Compound & Space group & Functional & Result \\
\hline
tetragonal Os2Pa & I-42d & DFT (PBEsol) & αK_T (PBEsol, 300 K) 5.66 MPa/K; absolute value of the average CLTE at room temperature, calculated with PBEsol 7.5 ppm/°C \\
hexagonal SnHgCs2 & P-62m & r2SCAN+rVV10 & net magnetic moment μ 0.0 μB per atom \\
beryllium-doped GaP with a dopant concentration of 10^17.25 cm⁻³, grown at 850 °C and anion share 0.35 & - & VASP (PBEsol) & log10 of the free hole concentration p in cm⁻³ 17.22; log₁₀(solubility/cm⁻³) 20.34; supersaturation of the dopant -1.20 eV \\
monoclinic WSi3O8 & C2 & DFT (PBEsol) & computed bandgap energy 1.2 eV \\